DFT results

1. Mg2Cd8S6Te3Se (space group Pm): PBEsol unit-cell volume 546.0 Å³, number of atoms in the cell 20
2. ZrW2S2Se4 (space group P-3m1): LDA unit cell volume 174.5 Å³, number of atoms in the cell 9, volume per atom 19.38 Å³
3. Ni24Ir5 (space group I-43m): r²SCAN conventional cell volume (58 atoms) 654.8 Å³, volume per atom 11.29 Å³
4. SiGe (space group Pmma): PBEsol cell volume 85.14 Å³, number of atoms in the cell 4, volume per atom 21.28 Å³